First-principles data

| formula | symmetry | theory | distance to the convex hull [meV atom⁻¹] | mass per unit volume [g cm⁻³] |
|---|---|---|---|---|
| LaMoO4 | I41/a | r2SCAN+U | 24 | 5.81 |